Computed values

Fe2Si (#164) by HSE12 -> calculated energy band gap 0.00 eV